r²SCAN+rVV10 with HSE06 band edges predicts that a hexagonal Nb₃Se₄(101̄0) contact to tetragonal SnO₂(110) (remark: this method failed a lab check: a barrier's change between two metals on one substrate) has an electron barrier of -0.27 eV and a hole barrier of 3.13 eV.
r²SCAN with HSE06 band edges predicts that the YGa₂/GaN(101̄0) contact (remark: this method failed its lab check) has an electron barrier of 0.78 eV and a hole barrier of 2.37 eV.
r²SCAN with HSE06 band edges predicts that the Ni₂B/c-BN(001) contact (remark: this method failed its lab check) has an electron barrier of 3.34 eV and a hole barrier of 2.44 eV.
r²SCAN with HSE06 band edges gives the TaN/BP(001) contact (remark: this method failed a lab check: a barrier's change between two contacts on one III–V crystal; this method failed a lab check: a barrier's change between two nitrides or other such compounds on Si or Ge) an electron barrier of 1.07 eV and a hole barrier of 0.875 eV.
r²SCAN with HSE06 band edges gives the PdGa₅/ZnO(0001̄) contact (remark: this method failed its lab check) an electron barrier of -0.32 eV and a hole barrier of 2.82 eV.
r²SCAN with HSE06 band edges gives the YGa₆/O-terminated diamond(001) contact (remark: this method failed its lab check) an electron barrier of 4.08 eV and a hole barrier of 1.22 eV.
r²SCAN with HSE06 band edges predicts that the VIr₃/InAlAs₂(110) contact (remark: this method failed its lab check) has an electron barrier of 0.64 eV and a hole barrier of 0.72 eV.
r²SCAN+rVV10 with HSE06 band edges predicts that Fm-3m LaSb(100) on F-43m BN(110) (remark: this method failed a lab check: a barrier's change between two metals on one substrate) has an electron barrier of 2.18 eV and a hole barrier of 3.61 eV.
r²SCAN+rVV10 with HSE06 band edges predicts that Mg(0001) bonded to LiTaO₃(101̄0) has an electron barrier of 0.63 eV.
r²SCAN+rVV10 with HSE06 band edges gives Mo(110) bonded to MgF₂(100) an electron barrier of 2.68 eV.
r²SCAN+rVV10 with HSE06 band edges predicts that a tetragonal Hf₅Te₄(110) contact to PbFCl-type LaSF(001) (remark: this method failed a lab check: a barrier's change between two metals on one substrate) has an electron barrier of -0.28 eV and a hole barrier of 2.63 eV.
r²SCAN with HSE06 band edges gives the TiZn₃/In₂AsP(001) contact (remark: this method failed its lab check) an electron barrier of 0.05 eV and a hole barrier of 0.70 eV.